DFT results

PET-MAD-S 1.6 (machine-learned potential) run on Cd3Hg3Se2S4 (Cm, monoclinic) (remark: without LO-TO splitting) finished: highest zone-center phonon frequency = 278 cm-1
DFT (r2SCAN) run on La3Ir2Cu2Ge4 (Immm), 193Ir Mössbauer spectrum finished: isomer shift against Ir metal (Ir) = -0.48 mm/s
r²SCAN+U run on Cu(HSO4)2 (P21/c) finished: mean spins with what they induce (Cu) = 1 μB
PBEsol+DMFT at 600 K with J = 0.9 eV and a fixed double counting run on MnFeB2 (Amm2), j: 0.9, double counting: fixed, bands: pbesol, kelvin: 600 finished: magnetic ions' share of the states at the poorer edge of the gap by DMFT, taken as 0 if there is no gap or a wide band sets it = 0.00 %
DFT (r2SCAN) run on wurtzite GaN (P63mc), As on N's site next to S on N's site finished: transition level above valence band (+2/+1) = -0.20 eV
r²SCAN with HSE06 band edges run on Tb on In2AsP(001) (remark: this method failed a lab check: a barrier's change between two contacts on one III–V crystal; this method failed a lab check: a barrier's change between two nitrides or other such compounds on Si or Ge; 4f levels left out) finished: electron barrier = -0.558 eV, hole barrier = 1.31 eV
hybrid DFT (HSE06) run on TlMg(SO4)2 (R-3, rhombohedral) finished: computed least direct gap = 1.00 eV, computed band gap with spin-orbit coupling = 0.86 eV
DFT (r2SCAN) run on CaBeO2 (P3121, trigonal) finished: shear modulus = 86 GPa, Young's modulus = 216 GPa